Simulation summary

compound; space group; functional; result
Ba₂CaTe₃; P3̄m1; PBEsol; energy of formation -1.73 eV per atom
P4₂/mnm GeO₂ (100)/I4̄2m Cu₂CdGeTe₄ (001) interface; -; r2SCAN+rVV10; "work of separation 0.38 J/m²; shortest distance across 2.19 Å; interface dipole 0.98 eV"